Computed values

| Formula | Space group | Functional | Mean electron mass [m_e] |
|---|---|---|---|
| NaV3O6(SO4)2 | R32 | r2SCAN | 6.90 |
| lithium copper phosphide (Li<sub>2</sub>CuP) | F-43m, cubic | r²SCAN+D4 | 0.59 |
| barium cobalt neptunium oxide (BaCoNpO<sub>5</sub>) | C2/c, monoclinic | r²SCAN+U | 2.40 |
| strontium vanadium oxide (Sr<sub>2</sub>V<sub>3</sub>O<sub>9</sub>) | Cc, monoclinic | r²SCAN+U | 3.50 |